compound & space group & method & remark & result \\
\hline
CsCl-type CdSr & - & PBE & - & cell volume V (2 atoms) 66.56 Å³ \\
S$_{2}$SeTeZn$_{4}$ & Pmm2, no. 25 & TPSS & - & conventional cell volume 180.7 Å³; number of formula units Z 1 \\
indium vanadium oxide InV$_{2}$O$_{6}$ & P$\bar{1}$, no. 2 & r2SCAN & - & cell volume (18 atoms) 205.7 Å³ \\
dysprosium nickel antimonide DyNiSb & F$\bar{4}$3m, no. 216 & PBEsol & - & unit-cell volume (Z = 4) 246.7 Å³ \\
β-SrCN2 & R-3m & r2SCAN & - & unit cell volume (hexagonal axes) 206.3 Å³; number of atoms in the cell 12 \\
CMnNa$_{3}$O$_{7}$P & P2$_{1}$/m, no. 11 & MACE-MPA-0 (machine-learned potential) & - & volume of the conventional unit cell (Z = 2) 326.5 Å³; volume per atom 12.56 Å³ \\
CaPdPtGa$_{2}$ intermetallic & P4/nmm, no. 129 & r2SCAN & - & unit-cell volume (10 atoms) 187.1 Å³ \\
Ta6VFe & Cmmm & PBEsol & - & unit cell volume 258.5 Å³; number of atoms in the cell 16 \\
Sr2SnS3 & C2/c & PBEsol & - & unit cell volume (Z = 4) 623.2 Å³; volume per atom 25.96 Å³ \\
Br$_{5}$OPS & P2$_{1}$/m, no. 11 & r2SCAN+D4 & - & unit cell volume 504.6 Å³; number of atoms in the cell 16 \\
Cs$_{2}$MgSn intermetallic & Cmcm, no. 63 & HSE06 & - & unit-cell volume (16 atoms) 774.7 Å³ \\
Zr$_{2}$V$_{3}$Cr intermetallic & R$\bar{3}$m, no. 166 & MACE-MPA-0 (machine-learned potential) & doubtful: it relaxed to a cell whose proportions differ from the given one's by over 8% & volume of the conventional unit cell (hexagonal axes, 18 atoms) 293.2 Å³ \\
zincblende CdS & - & WC & - & cell volume V 195.7 Å³; number of formula units Z 4 \\
Lu$_{2}$Fe$_{3}$Ru intermetallic & P6$_{3}$/mmc, no. 194 & PBEsol & - & unit cell volume (12 atoms) 178.8 Å³ \\
lithium iron nickel oxide Li$_{4}$FeNi$_{3}$O$_{8}$ & R$\bar{3}$m, no. 166 & PBE+U & - & cell volume (hexagonal axes, Z = 3) 426.7 Å³ \\
ordered Mg$_{0.25}$Zn$_{0.75}$ & P6$_{3}$/mmc, no. 194 & r2SCAN & - & cell volume V (8 atoms) 124.3 Å³ \\